Simulation summary

Crystal  Symmetry  Method  Electronic heat capacity coefficient γ [mJ/(mol K²)]
Co4Pd4PtNi4  I4/m  PBEsol+DMFT  412.8